First-principles data

With r2SCAN+rVV10 with HSE06 band edges, we obtain for Pm on Mg's site in Mg4SnSe6 (Cc) (site 4a at 0.13 0.1 0.79, in the growth that favours it most) a formation energy E<sub>f</sub> of the defect with charge +1 for a Fermi level at the top of the valence band of -0.70 eV and a formation energy E<sub>f</sub> of the defect with charge -1 for a Fermi level at the top of the valence band of 3.61 eV.
With r2SCAN+rVV10, we obtain for the hexagonal Sr<sub>3</sub>GaN<sub>3</sub> (0001)/orthorhombic Ag<sub>3</sub>AsS<sub>4</sub> (010) interface an interfacial work of separation of 1.19 J/m2, a shortest nearest-neighbor distance across the interface of 1.76 Å and an interfacial dipole energy of -2.47 eV.